At the r2SCAN level, silver tetrafluoroaurate in I4/mcm, No. 140 shows a linear strain along a (%) per 1% increase in volume of 0.42 and a Δc/c (%) per 1% ΔV/V of 0.16.